Ra2Bi (space group I4/mmm) / r2SCAN+rVV10 / cell volume V (12 atoms) 587.4 Å³
double perovskite Sr2TmSbO6 / DFT-r2SCAN / unit cell volume 275.4 Å³ / number of formula units Z 2 / volume per atom 13.77 Å³
Y3Os4Ga8 (space group Pm-3m) / DFT-r2SCAN / volume of the unit cell (Z = 1) 271.2 Å³ / volume per atom 18.08 Å³
orthorhombic Ta3CuAu2Zn6 (space group Cmmm) / TM (remark: doubtful: the cell isn't fully relaxed) / unit-cell volume 360.0 Å³ / number of atoms in the cell 24
cubic CaNpF6 (space group Fm-3m) / DFT-r2SCAN / unit cell volume 691.8 Å³ / number of formula units Z 4 / volume per atom 21.62 Å³
LaPt4Pd (space group P-6m2) / DFT-r2SCAN / cell volume V 111.5 Å³ / number of formula units Z 1
cubic ScNbCo4 (space group F-43m) / vdW-DF-cx / cell volume V (24 atoms) 300.5 Å³ / volume per atom 12.52 Å³
pyrite-type magnesium ditelluride / PET-OMat-S (machine-learned potential) / unit cell volume 359.6 Å³ / number of formula units Z 4
orthorhombic FeSb2 (iron diantimonide) (space group Pnnm) / DFT-PBEsol / unit cell volume (6 atoms) 115.8 Å³
hexagonal CoTi3I2 (space group P63mc) / DFT-r2SCAN / conventional cell volume 285.5 Å³ / number of atoms in the cell 12
Ba7YF17 (space group F-43m) / DFT-r2SCAN / cell volume 1814 Å³ / number of atoms in the cell 100 / volume per atom 18.14 Å³
ThTe2I2 (space group C2/m) / r2SCAN+rVV10 / volume of the unit cell 801.8 Å³ / number of formula units Z 4
KAgReBr3Cl3 (space group P1) / MACE-MPA-0 (machine-learned potential) (remark: doubtful: it relaxed to a cell whose proportions differ from the given one's by over 8%) / unit-cell volume (Z = 1) 300.8 Å³
hexagonal MoGeSi (space group P-62m) / DFT-HSE06 / cell volume (Z = 3) 134.0 Å³ / volume per atom 14.89 Å³
monoclinic CdCuV2O7 (space group C2) / DFT (LDA) / cell volume 265.0 Å³ / number of formula units Z 2 / volume per atom 12.05 Å³
tetragonal BaZnSb2 (space group I4/mmm) / DFT-PBE / unit-cell volume (Z = 4) 490.2 Å³
Sc5Sb4S (space group I4/m) / HSEsol / cell volume (Z = 2) 460.4 Å³
U2B2C (space group R-3m) / DFT-r2SCAN / cell volume V (hexagonal axes, 15 atoms) 188.1 Å³ / volume per atom 12.54 Å³
tetragonal MgZnSn2As4 (space group I-4) / DFT-HSE06 / unit cell volume 424.2 Å³ / number of formula units Z 2
hexagonal Sc2SbTe (space group P-6m2) / DFT-r2SCAN / unit cell volume (Z = 1) 103.7 Å³
MgNbCu4 (space group F-43m) / DFT-HSE06 / cell volume 335.7 Å³ / number of atoms in the cell 24
Sr2CaP2 (space group Ibam) / r2SCAN+rVV10 / unit cell volume (Z = 4) 596.2 Å³
cubic Mg4TiSiO8 (space group F-43m) / DFT (LDA) / cell volume 546.5 Å³ / number of atoms in the cell 56
tetragonal Ta5NbSb2 (space group P-4m2) / LAK / unit-cell volume (8 atoms) 152.5 Å³
Sr2OTe (space group P4/nmm) / DFT-r2SCAN / cell volume V (8 atoms) 250.1 Å³
tetragonal Na3GaI4 (space group I4/mmm) / MACE-MPA-0 (machine-learned potential) / unit cell volume (Z = 2) 571.4 Å³
rhombohedral Ga2Al2BAs5 (space group R3m) / DFT-PBEsol / cell volume V (hexagonal axes, 30 atoms) 627.8 Å³
orthorhombic Hf6ZnAg5 (space group Cmm2) / DFT-r2SCAN / unit cell volume (24 atoms) 459.1 Å³
hexagonal BaSnO3 (barium metastannate) (space group P63/mmc) / DFT-HSE06 / unit-cell volume 438.3 Å³ / number of atoms in the cell 30 / volume per atom 14.61 Å³
SrMg2P2 (space group I4/mmm) / DFT-r2SCAN / unit cell volume (10 atoms) 226.3 Å³
Sn2NCl (space group R-3m) / PET-OMAD-S (machine-learned potential) / cell volume V (hexagonal axes, Z = 3) 237.3 Å³
monoclinic Rb2CaThSe4 (space group P2/m) / r2SCAN+D3(BJ)+SOC / unit-cell volume (8 atoms) 255.5 Å³